Rb2NaGaBi2 (Ibam) by HSE06 => calculated least direct gap 0.71 eV
Cs4BiO3I (R3m) by r2SCANh => formation energy -1.30 eV/atom
LaPaO4 (R-3m), temperature: 300 by Boltzmann equation in r2SCAN => mean lattice thermal conductivity in r2SCAN at 300 K 9.6 W/(m K)
SrMn2P2F (I4/mmm) by r²SCAN => magnetic moment 0.00 μB/atom